Formula  Space group  Method  Result
rhombohedral Ni16Ag3Sn3As7  R3m  r2SCAN  unit-cell volume (hexagonal axes) 1170 Å³; number of atoms in the cell 87; volume per atom 13.45 Å³
orthorhombic V2In  Cmcm  LDA  unit cell volume (12 atoms) 179.0 Å³
Bi3Mn2Sb3O14  R-3m  r²SCAN+U  cell volume (hexagonal axes) 860.6 Å³; number of formula units Z 3
monoclinic Al2Te2S3  C2/m  rev-vdW-DF2  unit cell volume 361.3 Å³; number of formula units Z 2